First-principles data

Compound; Space group; Method; Cell volume V (24 atoms) [Å³]
BaSrAu2P2 (barium strontium gold phosphide); Imm2; r2SCAN meta-GGA; 588.3